Calculated properties

MgPdCu [Pnma] by r2SCAN => unit cell volume (Z = 4) 174.4 Å³
ordered K0.5Rb0.5MgSb [P4mm] by r2SCAN+D3(BJ) => cell volume V (6 atoms) 193.3 Å³, volume per atom 32.22 Å³
AlInP2 [P4/mmm] by rVV10 => unit cell volume 78.02 Å³, number of formula units Z 1
MgCd2O3 [Imm2] by SevenNet-0 (machine-learned potential) => volume of the unit cell 184.2 Å³, number of atoms in the cell 12, volume per atom 15.35 Å³
Rh3P3I5Br [P31m] by vdW-DF2 => unit cell volume (12 atoms) 342.9 Å³
AlCoCu2 [P4mm] by EAM (force field) (remark: doubtful: it relaxed to a cell whose proportions differ from the given one's by over 8%) => unit cell volume 51.30 Å³, number of atoms in the cell 4
Ag2ZnSiTe4 [I-4] by r2SCAN => unit cell volume (16 atoms) 475.0 Å³
TiV3Ru2Si4 [Amm2] by PBEsol => conventional cell volume 269.2 Å³, number of atoms in the cell 20
Au3Pd [Fmmm] by PBEsol => volume of the unit cell (16 atoms) 261.1 Å³
SrCuZnGe2 [I-4m2] by PET-MAD-S 1.6 (machine-learned potential) => unit cell volume 191.2 Å³, number of formula units Z 2
Y2Si7O2 [R-3m] by r2SCAN => unit cell volume (hexagonal axes, 132 atoms) 2447 Å³
TaNb2Os4Ir [P2/m] by r2SCAN => unit cell volume (Z = 1) 124.4 Å³
Be3PoTe2 [Imm2] by r2SCAN+rVV10 => unit-cell volume (12 atoms) 279.6 Å³
Ca2Nd2O3N [R-3m] by r2SCAN => volume of the unit cell (hexagonal axes) 365.3 Å³, number of formula units Z 3, volume per atom 15.22 Å³
Y3InO6 [R-3] by r2SCAN => unit-cell volume (hexagonal axes, 60 atoms) 868.8 Å³, volume per atom 14.48 Å³
Ni2CoSi [P21/m] by r2SCAN => conventional cell volume 84.96 Å³, number of atoms in the cell 8
Cu3BiS4 [P-43m] by r2SCAN-L => unit cell volume (Z = 1) 164.0 Å³
InAl7N8 [P3m1] by PET-OMAD-S (machine-learned potential) => volume of the conventional unit cell 176.9 Å³, number of formula units Z 1
Cd6S3Se2Te [P3m1] by rev-vdW-DF2 => unit cell volume 344.3 Å³, number of atoms in the cell 12
Ba2AgCu4Sb3 [P-4m2] by r2SCAN => unit-cell volume 229.0 Å³, number of atoms in the cell 10, volume per atom 22.90 Å³
stishovite (SiO2) by HSE06 => conventional cell volume (Z = 2) 46.51 Å³
perovskite CsCaF3 by HSE06 => unit cell volume 93.95 Å³, number of formula units Z 1
RhIr2 [P-3m1] by r2SCAN => unit cell volume 42.12 Å³, number of formula units Z 1, volume per atom 14.04 Å³
LaCuS2 [P21/c] by HSE06 => cell volume (Z = 4) 332.3 Å³
MnRh2Se4 [Fd-3m] by r2SCAN => cell volume V 1163 Å³, number of formula units Z 8
Cu5S [C2/m] by HSE06 (remark: doubtful: it relaxed to a cell whose proportions differ from the given one's by over 8%) => unit cell volume 152.3 Å³, number of formula units Z 2
VSbO5 [P41212] by r2SCAN => unit cell volume (28 atoms) 434.6 Å³
SmCoSi [P4/nmm] by SevenNet-0 (machine-learned potential) => cell volume (Z = 2) 111.6 Å³
MgSnS3 [R-3] by rVV10 => volume of the conventional unit cell (hexagonal axes) 653.1 Å³, number of formula units Z 6
NaPbSn [P-6m2] by r2SCAN => unit cell volume 84.39 Å³, number of atoms in the cell 3
TaMnAl10 [P312] by LDA => unit cell volume 175.2 Å³, number of atoms in the cell 12
CuAu-I ordered In0.5Ga0.5As [P-4m2] by LDA => volume of the unit cell (4 atoms) 100.4 Å³